First-principles data

Formula, Symmetry, Case, Theory, Cleavage energy [J/m²]
In2Ga4Te5Se, Cm, "sheet, 1 layer", r2SCAN+D3(BJ), 0.25
InGaSTe, "P-3m1, #164", "freestanding sheet, 1L", rVV10, 0.34
HfPtSe3Te, "C2/m, #12", "freestanding sheet, 2L", r2SCAN+D3(BJ), 0.42
OsOF3, "Cmcm, #63", "freestanding sheet, 1L", r2SCAN+D3(BJ)-ATM, 0.43